First-principles data

CrRh4 (space group #139) by LAK → conventional cell volume 140.0 Å³, number of atoms in the cell 10
rock-salt ZrN (space group Fm-3m) by vdW-DF2 → volume of the conventional unit cell (Z = 4) 102.8 Å³
FeCu2Al4 (space group #139) by PET-OMat-S (machine-learned potential) → unit-cell volume 197.6 Å³, number of atoms in the cell 14, volume per atom 14.11 Å³
LiSnNO (space group R3m) by SCAN+rVV10 → conventional cell volume (hexagonal axes) 156.3 Å³, number of atoms in the cell 12
Co3PdPtNi3 (space group #69) by EAM (force field) → cell volume V (Z = 8) 759.6 Å³
ZrAu2Zn (space group #225) by HSE06 → cell volume V (16 atoms) 285.7 Å³, volume per atom 17.85 Å³
Li2LuAlO4 (space group #121) by LDA → conventional cell volume 155.8 Å³, number of atoms in the cell 16
IrSbTe (space group #29) by PET-OMAD-S+D3(BJ) (machine-learned potential) → cell volume (12 atoms) 255.3 Å³